compound	space group	method	B_0 [GPa]
triclinic ZnVO₃	P1̄	r²SCAN+U	100